According to ensemble Monte Carlo (on r²SCAN's valleys corrected by HSE06), wolframite InTaO4 (remark: with couplings borrowed from higher states) has a maximum of the electron velocity–field curve of 1.13 10⁷ cm/s, a field required for 90% of maximum electron velocity of 840 kV/cm, an electron mobility parallel to the electric field (Monte Carlo) of 46 cm²/(V s), an average carrier energy for electrons under a 300 kV/cm applied field of 0.060 eV, an electron v_avg from x = 0 to 50 nm under an applied field of 300 kV/cm of 0.70 10⁷ cm/s and an electron drift velocity at 300 kV/cm of 0.71 10⁷ cm/s.